formula & space group & functional & result \\
\hline
W4Ta3 & C2/m & MACE-MPA-0 (machine-learned potential) & cell volume V 236.6 Å³; number of formula units Z 2 \\
In3AlAs2Sb2 & P3m1 & r²SCAN & cell volume V 242.3 Å³; number of formula units Z 1 \\
OsN2 & R-3 & r²SCAN & cell volume V (hexagonal axes) 676.1 Å³; number of formula units Z 24 \\
BaPbHf2O6 & Amm2 & MACE-MPA-0 (machine-learned potential) & cell volume V 295.1 Å³; number of atoms in the cell 20 \\
Fr3RbTe2O8 & P-3m1, No. 164 & r²SCAN & cell volume V (14 atoms) 337.4 Å³; volume per atom 24.10 Å³ \\
Ga2Al5P2As5 & R3m, No. 160 & PET-MAD-S 1.6 (machine-learned potential) & cell volume V (hexagonal axes) 931.5 Å³; number of atoms in the cell 42 \\
CsKAu2Cl8 & C2, No. 5 & PET-MAD-S 1.6+D3(BJ) (machine-learned potential) & cell volume V 694.6 Å³; number of atoms in the cell 24 \\
YGaSc2Al2N6 & C2 & GGA-PBE & cell volume V 262.6 Å³; number of formula units Z 2 \\
zinc-blende GaP & F-43m & MACE-MPA-0 (machine-learned potential) & cell volume V 167.1 Å³; number of formula units Z 4; volume per atom 20.88 Å³ \\
Ac3La & Pm-3m & GGA-PBEsol & cell volume V (4 atoms) 159.8 Å³ \\
Cu2Zn2S3 & P3m1, No. 156 & r²SCAN & cell volume V (7 atoms) 123.8 Å³; volume per atom 17.68 Å³ \\
W4S5Te3 & Cm, No. 8 & PBE+D3(BJ) & cell volume V (24 atoms) 481.7 Å³ \\